[PBEsol+DMFT] ScNi4Sb (F-43m): coefficient of the T-linear term in the electronic heat capacity = 21.624 mJ/(mol K²)
[PBEsol+DMFT] TiCu₂Al (Pm-3m, no. 221): coefficient of the T-linear term in the electronic heat capacity = 17.756 mJ/(mol K²)
[PBEsol+DMFT] NbAgCu₄ (F-43m, no. 216): coefficient of the T-linear term in the electronic heat capacity = 6.072 mJ/(mol K²)
[PBEsol+DMFT] FeCo₅B₂ (P2₁, no. 4): coefficient of the T-linear term in the electronic heat capacity = 88.56 mJ/(mol K²)
[PBEsol+DMFT] NiPt (R-3m, no. 166), +2.25% biaxial strain parallel to (10-10), zero out-of-plane strain: coefficient of the T-linear term in the electronic heat capacity = 28.10 mJ/(mol K²) [observed: unstrained Pt0.5Ni0.5 (alloy, disordered fcc, Fm-3m): Sommerfeld coefficient = 12.81 mJ/(mol K²) (polycrystal, disordered, low-temperature specific heat)]
[PBEsol+DMFT] Ta₄VMo (I4/mmm, no. 139): coefficient of the T-linear term in the electronic heat capacity = 20.892 mJ/(mol K²)
[PBEsol+DMFT] ZrNb₄Mn₅ (P4/mmm, no. 123): coefficient of the T-linear term in the electronic heat capacity = 16.46 mJ/(mol K²)
[PBEsol+DMFT] TiCo3 (I4/mmm), (100) surface, 5.3 Å film: coefficient of the T-linear term in the electronic heat capacity = 50.88 mJ/(mol K²)
[PBEsol+DMFT] Ag₂CuInS₄ (Ama2, no. 40): coefficient of the T-linear term in the electronic heat capacity = 14.208 mJ/(mol K²)
[PBEsol+DMFT] Ni₃Ge₂(0001) (R-3m, no. 166), thickness t = 12.2 Å: coefficient of the T-linear term in the electronic heat capacity = 8.630 mJ/(mol K²)
[PBEsol+DMFT] TiCo₇ (P-6m2, no. 187): coefficient of the T-linear term in the electronic heat capacity = 61.312 mJ/(mol K²)
[PBEsol+DMFT] ZrTiZn₄ (F-43m, no. 216), (001)-plane biaxial strain: +2.25%: coefficient of the T-linear term in the electronic heat capacity = 39.888 mJ/(mol K²)
[PBEsol+DMFT] CoFe₇B₄ (Amm2, no. 38): coefficient of the T-linear term in the electronic heat capacity = 142.3 mJ/(mol K²)
[PBEsol+DMFT] Ca2RuPt3 (R-3m): coefficient of the T-linear term in the electronic heat capacity = 15.666 mJ/(mol K²)
[PBEsol+DMFT] Nb₅Co (P4/mmm, no. 123): coefficient of the T-linear term in the electronic heat capacity = 19.818 mJ/(mol K²)
[PBEsol+DMFT] Cr₂Ir₃Pt₃ (Fmmm, no. 69), keeping the Cr₂Co₃Ir₃ lattice: coefficient of the T-linear term in the electronic heat capacity = 51.152 mJ/(mol K²)
[PBEsol+DMFT] A15 V3Si (Pm-3n): coefficient of the T-linear term in the electronic heat capacity = 25.260 mJ/(mol K²) [observed: Sommerfeld coefficient = 56 mJ/(mol K²) (A15, unirradiated, derived from upper critical field slope, Hc2 slope and resistivity)]
[PBEsol+DMFT] C15b ZrNi₅: coefficient of the T-linear term in the electronic heat capacity = 36.480 mJ/(mol K²) [observed: Sommerfeld coefficient = 34.5 mJ/(mol K²) (AuBe5 type)]
[PBEsol+DMFT] HfFeIrIn (F-43m, no. 216): coefficient of the T-linear term in the electronic heat capacity = 2.652 mJ/(mol K²)
[PBEsol+DMFT] TiPtAl2 (P4/mmm): coefficient of the T-linear term in the electronic heat capacity = 5.500 mJ/(mol K²)
[PBEsol+DMFT] CuWS₄ (P2/c, no. 13): coefficient of the T-linear term in the electronic heat capacity = 7.980 mJ/(mol K²)
[PBEsol+DMFT] SmRuGe(100) (P4/nmm, no. 129), thickness t = 6.4 Å: coefficient of the T-linear term in the electronic heat capacity = 7.305 mJ/(mol K²)
[PBEsol+DMFT] LaRuOsSi₂ (I-4m2, no. 119): coefficient of the T-linear term in the electronic heat capacity = 5.305 mJ/(mol K²)
[PBEsol+DMFT] HfFeIr2 (P4/mmm): coefficient of the T-linear term in the electronic heat capacity = 37.752 mJ/(mol K²)
[PBEsol+DMFT] NbVB2 (Pm): coefficient of the T-linear term in the electronic heat capacity = 3.352 mJ/(mol K²)
[PBEsol+DMFT] Co₃Ni (I4/mmm, no. 139): coefficient of the T-linear term in the electronic heat capacity = 58.64 mJ/(mol K²)
[PBEsol+DMFT] vanadium monoxide (VO) (P4/nmm, no. 129): coefficient of the T-linear term in the electronic heat capacity = 5.758 mJ/(mol K²)
[PBEsol+DMFT] WC-type ruthenium monoboride (RuB): coefficient of the T-linear term in the electronic heat capacity = 1.390 mJ/(mol K²)
[PBEsol+DMFT] Co7Al (Fm-3m), +1.5% uniaxial strain along [001], other dimensions held: coefficient of the T-linear term in the electronic heat capacity = 88.16 mJ/(mol K²)
[PBEsol+DMFT] MoPt (Pmma), +3.6% shear strain between [010] and [001]: coefficient of the T-linear term in the electronic heat capacity = 3.792 mJ/(mol K²)
[PBEsol+DMFT] ZrVMo₂N₄ (P2/m, no. 10), P2/m-type order, 67% pairs of dissimilar atoms: coefficient of the T-linear term in the electronic heat capacity = 10.992 mJ/(mol K²)
[PBEsol+DMFT] Co2AlSi, (110) film, about 8 Å thick (on the ordered crystal's own axes), with Ga for the outermost Al: coefficient of the T-linear term in the electronic heat capacity = 17.200 mJ/(mol K²)